{"formula": "W3Mo", "sg": "Immm, #71", "xc": "r2SCAN meta-GGA", "E_form [eV atom⁻¹]": 0.00}